Computed values

Calculations on Ti$_{2}$RhAl$_{2}$ (R3m) with LDA yield a density of states within about 0.2 eV of the Fermi level of 0.910 states/eV per atom.